Computed values

tetragonal copper cadmium germanium selenide was studied in DFT (r2SCAN), where its unit-cell volume (16 atoms) equals 369.4 Å³.

cubic perovskite strontium metasilicate was studied in DFT (r2SCAN), where its cell volume (5 atoms) equals 49.12 Å³ and its volume per atom equals 9.825 Å³.

Within DFT (r2SCAN), W2Mn (space group I4/mmm) is found to have a volume of the unit cell of 89.52 Å³ and a number of formula units Z of 2.

GeSnO3 (space group Pm-3m) was studied in PET-MAD-S 1.6 (machine-learned potential), where its unit cell volume (5 atoms) equals 64.72 Å³ and its volume per atom equals 12.94 Å³.